Simulation summary

Crystal & Symmetry & Method & Remark & Result \\
\hline
Zr8Cu2GaPd & P422 & r2SCAN & - & conventional cell volume (Z = 1) 235.9 Å³ \\
MgZn & P$\bar{6}$m2 & r2SCAN & - & conventional cell volume (2 atoms) 35.90 Å³; volume per atom 17.95 Å³ \\
Sn$_2$Se & P6$_3$/mmc & LAK & - & conventional cell volume 174.8 Å³; number of atoms in the cell 6; volume per atom 29.14 Å³ \\
TbIrSi$_2$ & Immm & PET-OMat-S (machine-learned potential) & - & conventional cell volume 574.4 Å³; number of atoms in the cell 32 \\
ScZn$_2$Sb & I4/mmm & PET-MAD-S 1.6 (machine-learned potential) & - & conventional cell volume (Z = 2) 155.5 Å³ \\
1T-ZrS$_2$ & - & MACE-MPA-0 (a learned potential that was trained on PBE), at its own relaxed structure and not DFT's & - & conventional cell volume 73.62 Å³; number of formula units Z 1; volume per atom 24.54 Å³ \\
In2TaBrF6 & P-3 & r²SCAN+rVV10 & - & conventional cell volume 207.8 Å³; number of atoms in the cell 10 \\
LaMn$_2$Ga$_2$ & I4/mmm & HSE06 & not the ground state & conventional cell volume 216.0 Å³; number of formula units Z 2 \\
IrBiSe & P2$_1$/c & PET-MAD-S 1.6 (machine-learned potential) & - & conventional cell volume (12 atoms) 266.4 Å³; volume per atom 22.20 Å³ \\
Mg$_6$TiO$_8$ & Fm$\bar{3}$m & r²SCAN+rVV10 & - & conventional cell volume (Z = 4) 594.0 Å³ \\
WO$_3$ & P$\bar{4}$2$_1$m & PBE & - & conventional cell volume 229.6 Å³; number of atoms in the cell 16; volume per atom 14.35 Å³ \\
Mg2ZrTiNi4Bi4 & I-4 & r2SCAN & - & conventional cell volume 468.5 Å³; number of atoms in the cell 24 \\
Ca$_{12}$CuMg$_5$Ir$_6$O$_{36}$ & P$\bar{1}$ & r2SCAN & - & conventional cell volume (Z = 1) 685.8 Å³ \\
CaSr2Bi2 & P-3m1 & r2SCAN & - & conventional cell volume (5 atoms) 194.4 Å³ \\
TiTa$_6$Mo$_2$ & C2/m & r2SCAN & - & conventional cell volume (Z = 2) 312.5 Å³ \\
MgZnCdO$_3$ & P1 & LDA & - & conventional cell volume 154.3 Å³; number of formula units Z 2 \\
Ti$_2$C & P$\bar{3}$m1 & r²SCAN+SOC & - & conventional cell volume 39.82 Å³; number of formula units Z 1 \\
RhAuCuZn & Pmmm & PBEsol & - & conventional cell volume (Z = 1) 54.90 Å³; volume per atom 13.72 Å³ \\
Sb & P4/mmm & LDA & - & conventional cell volume (1 atom) 27.90 Å³; volume per atom 27.90 Å³ \\
Cd2Hg2SSe3 & P3m1 & LDA+SOC & - & conventional cell volume (8 atoms) 211.9 Å³ \\
RbOH·H2O & P21/c & r2SCAN & - & conventional cell volume 275.8 Å³; number of formula units Z 4 \\
Cd$_5$Zn$_3$Se$_6$Te$_2$ & R3m & r2SCAN & - & conventional cell volume (hexagonal axes) 1343 Å³; number of formula units Z 3 \\
ZrMo$_2$N$_3$ & P$\bar{6}$m2 & BLYP & - & conventional cell volume 134.1 Å³; number of atoms in the cell 12 \\
Ag$_4$Al$_3$ & Fmmm & SevenNet-0 (machine-learned potential) & - & conventional cell volume 474.3 Å³; number of formula units Z 4 \\